Within DFT (r2SCAN), LiAlSi2As4 (P-42c) is found to have a magnetization M of 0.0 μB per atom.
triclinic Cd8 Hg2 Mg1 Re1 S12 (#1) was studied in r²SCAN+rVV10 (remark: the magnetic order is undecided), where its maximum on-site magnetic moment equals 0.18 μB, its J_s equals 0.00 T, its unsigned degree of spin polarisation at E_F equals 0.00 % and its min(E_non-FM) − E_FM equals -4 meV per magnetic atom.
Within DFT (r2SCAN), tetragonal Cu1 La4 Mn3 O4 P3 Te1 (#129) is found to have a magnetization M of 0.0 μB per atom.
Within DD-r²SCANH+SOC, tetragonal LaVO4 (#141) (at 4.5 GPa) is found to have a calculated minimum direct energy gap of 5.715 eV.
Within DFT (r2SCAN), the (10-11) surface plane of rhombohedral Ag6 F12 Zr1 (#148) (F termination above AgF) is found to have a scalar surface stress ½ Tr f (positive if tensile) of -0.2 N/m.
hexagonal As2 Pt1 Ti2 (#194) was studied in DFT (r2SCAN), where its per-atom electron population of the occupied As(4p) states equals 3.8 and its arsenic 4p band centre (filled states only, Fermi level at zero) equals -4.52 eV.
P63/mmc Zr(0001) on P4mm PbTiO3(100) was studied in r²SCAN+rVV10, where its minimum distance across the interface d_min equals 2.11 angstrom and its interfacial dipole energy equals 0.94 eV.
Electron carriers in monoclinic Ba1 S3 Sn2 (#11) was studied in HSE06 + SOC, where its 600 K Seebeck coefficient when doped to 1e+18 carriers per cubic centimeter equals -573 μV K⁻¹, its 600 K Seebeck coefficient when doped to 1e+19 carriers per cubic centimeter equals -374 μV K⁻¹, its 600 K Seebeck coefficient when doped to 1e+20 carriers per cubic centimeter equals -178 μV K⁻¹ and its 600 K Seebeck coefficient when doped to 1e+21 carriers per cubic centimeter equals -43 μV K⁻¹.